Computed values

Cd3GeTe4 (space group Pm-3m)
functional: r2SCAN meta-GGA
formation energy: -0.30 eV/atom

MnN2S2 (space group P-3m1)
functional: RPA@r2SCAN
formation energy: -0.48 eV/atom

Al2RuPd (space group Fm-3m)
functional: r2SCAN meta-GGA
formation energy: -0.85 eV/atom

YScRh4 (space group F-43m)
functional: r2SCAN meta-GGA
formation energy: -0.75 eV/atom